Calculated properties

Within r2SCAN with HSE06 band edges, Sn on Bi's site in Bi6HfO8(PO4)2 in C2 (site 4c at 0.01 0 0.35) is found to have a luminescence band width at 300 K for capture of an electron by the defect with charge 0 of 0.66 eV.
Within PET-OMat-S (machine-learned potential), Ga3Al2P3Sb2 in Imm2 (-2% biaxial strain in the (001) plane) is found to have a wavenumber of the lowest-lying optical phonon at the Brillouin zone centre (negative if imaginary) of 46.30 cm^-1.
Hf1 Mg3 N6 Ti2 in C2/m was studied in WC (remark: doubtful: it includes the strain energy of another functional's geometry), where its ΔEf equals -1.46 eV per atom.
Within r2SCAN+rVV10, Al2 Fe1 Mn3 in P4/mmm is found to have an average volume per atom of 13.3 Å³ per atom.